{"formula": "Pd7Cd", "sg": "#225", "case": "(110)-plane biaxial strain: +2.4%", "xc": "DFT (PBEsol)", "electronic density of states near the Fermi level (within about 0.2 eV) [states/eV per atom]": 1.448, "energy relative to the unstrained structure [meV per atom]": 14.37, "mean in-plane stress (negative in compression) [GPa]": 6.385}
{"formula": "D0a NbNi3", "case": "(010)-plane biaxial strain: +0.8%", "xc": "LDA (VWN)", "electronic density of states near the Fermi level (within about 0.2 eV) [states/eV per atom]": 0.651}
{"formula": "Lu3TlC", "sg": "#221", "case": "using the La3TlC cell parameters", "xc": "DFT (PBEsol)", "electronic density of states near the Fermi level (within about 0.2 eV) [states/eV per atom]": 0.163}
{"formula": "ordered In0.5Al0.5BP2", "sg": "#156", "case": "(0001)-plane biaxial strain: -1.5%", "xc": "SCAN+rVV10", "electronic density of states near the Fermi level (within about 0.2 eV) [states/eV per atom]": 0.117, "energy relative to the unstrained structure [meV per atom]": 5.675, "mean in-plane stress (negative in compression) [GPa]": -3.430}